According to r2SCAN+rVV10, Zn3Pt12Cr (space group P4/mmm, no. 123) has a cell volume (16 atoms) of 233.4 Å³.